Calculated properties

## MoAl₂ (I4/mmm)
PET-OMat-S (machine-learned potential) results
volume of the conventional unit cell (6 atoms): 92.46 Å³

## PtB (platinum monoboride) (Cmcm)
PBEsol results
cell volume: 85.02 Å³
number of formula units Z: 4